Compound	Symmetry	Functional	Remark	Result
Sb4Te3	R-3m	r2SCAN+rVV10	-	total magnetic moment per formula unit 0.00 μB
Fe4 Ga1 In1 Ni1	Cm	SOGGA11	another spin order may be lower	net moment per formula unit 8.41 μB